Formula	Symmetry	Case	Theory	Remark	Result
La$_2$SnS$_5$	#55	fluorine substitutional on sulfur, 2d site at (0, 0.5, 0.5)	HSE06	-	transition level above valence band (+1/0) 0.59 eV; transition level below conduction band (+1/0) 0.00 eV
Y$_2$PdSi$_3$	#69	-	r2SCAN	-	elastic constant (C11) 152 GPa; elastic constant (C12) 50.1 GPa; elastic constant (C13) 49.1 GPa; elastic constant (C22) 249 GPa; elastic constant (C23) 88.5 GPa; elastic constant (C33) 250 GPa
3R graphite (C)	-	under +3.38% shear between [1$\bar{1}$00] and [11$\bar{2}$0]	r²SCAN+rVV10	-	lowest optical phonon at the zone centre (negative if imaginary) 880.9 cm⁻¹
TaIrCo$_4$	#216	-	r²SCAN+rVV10	-	formation energy -0.2 eV/atom
SrPdTeO$_6$	#149	electron transport	HSE06 + spin-orbit coupling	-	highest power factor over relaxation time (300 K) 14 ×10¹⁰ W/(m K² s); highest power factor over relaxation time (600 K) 27 ×10¹⁰ W/(m K² s); highest power factor over relaxation time (900 K) 30 ×10¹⁰ W/(m K² s)
Ca$_3$AlAs$_3$	#62	T/K = 300	r2SCAN	-	lattice thermal conductivity within one 100 nm grain (a) 1.4 W/(m K); lattice thermal conductivity within one 100 nm grain (b) 2.9 W/(m K); lattice thermal conductivity within one 100 nm grain (c) 1.2 W/(m K)
YZr$_2$Pb	#63	-	r2SCAN	-	formation energy -0.4 eV/atom
ScTi$_{15}$O$_{32}$	#38	-	r²SCAN+U	the magnetic order is undecided	magnetic moment 0.0 μB/atom
BeGaF$_5$	#15	-	r2SCAN	-	electron mass (along c) 0.62 m_e; electron mass (normal to the bc plane) 0.70 m_e; electron mass (along b) 0.74 m_e
CuAu$_2$F$_8$	#14	-	r2SCAN	-	calculated least direct gap 1.07 eV; calculated band gap with spin-orbit coupling 1.02 eV
Fm-3m CaS(100) on Pnma YCuS2(100)	-	-	r²SCAN+rVV10	-	work of separation 0.616 J/m²; shortest distance across 2.65 Å; interface dipole -1.49 eV
YSrB₁₂	#123	-	r2SCAN	-	wavelength (dip in reflectance) 720 nm; reflectance (dip in reflectance) 8 %
Pmc21 AlInN2(010) [wurtzite (10-10)] on Cm AlGa3N4(010) [wurtzite (11-20)]	-	-	r²SCAN+rVV10	-	work of separation 1.90 J/m²; shortest distance across 1.58 Å; interface dipole -0.21 eV
SrIrAl$_4$Si$_2$	#123	-	r2SCAN	-	permittivity at 633 nm (ε1) 7.3; permittivity at 633 nm (ε2) 18
Sc2AlN3	I4/mmm	+1.5% uniaxial strain along [001]	r2SCAN	without LO-TO splitting	highest zone-center phonon 717 cm-1
VNi$_2$B$_4$	#71	-	r2SCAN	-	unscreened plasma energy of free electrons 3.63 eV; least unscreened plasma energy over polarisations 2.52 eV; sunlight absorbed by an opaque piece 46 %; daylight through a 10 nm film 22 %; mean interband ε2 from 800 to 2500 nm 30